Computed values

Q: What does r2SCAN+U give for monoclinic sodium iron double molybdate (space group C2/c, No. 15) (at 300 K)?
A: The cubic force at classical thermal amplitudes (% of harmonic) is 15.

Q: What does DFT-r2SCAN give for hexagonal Bi3Ti2Zr3 (space group P63/mcm, No. 193)?
A: The density of states at the Fermi level with spin-orbit coupling is 0.86 per eV per atom.

Q: What does DFT-r2SCAN give for orthorhombic MgSrH4 (space group Cmc21, No. 36) (remark: signs depend on the cell's orientation)?
A: The linear electro-optic coefficient r33 is -2.55 pm/V, the linear electro-optic coefficient r42 is -1.44 pm/V, the linear electro-optic coefficient r13 is -0.23 pm/V, the linear electro-optic coefficient r23 is 0.12 pm/V and the linear electro-optic coefficient r51 is 0.09 pm/V.

Q: What does DFT-r2SCAN give for monoclinic IrY2O6 (space group P21/c, No. 14) (at 600 K)?
A: The κ_lat (a axis) is 2.1 W m⁻¹ K⁻¹, the lattice thermal conductivity along the b axis is 2.5 W m⁻¹ K⁻¹ and the lattice part of the thermal conductivity along c is 1.5 W m⁻¹ K⁻¹.

Q: What does DFT-r2SCAN give for Cr2FePd8 (space group C2/m)?
A: The calculated VBM–CBM gap is 0.00 eV.

Task: estimate the r2SCAN+SOC result for a (001)-oriented surface of tetragonal Cu3Ag2 (space group I4/mmm, No. 139) (8.7 Å film) (remark: doubtful).
Answer: electron work function 4.33 eV

Q: What does SevenNet-0 (machine-learned potential) give for CdRuNiPb (space group F-43m)?
A: The lowest zone-center optical phonon frequency (negative if imaginary) is 83.51 1/cm.

Task: estimate the DFT-r2SCAN result for a pair made of substitutional gallium on the hafnium site and substitutional aluminum on the hafnium site (Ga_Hf–Al_Hf) in ordered Hf0.5Zr0.5O2 (space group Pc, No. 7) (an ordered alloy) (remark: the host may rearrange around Al_Hf–Ga_Hf(0)).
Answer: transition level (0/2-) above Ev 0.85 eV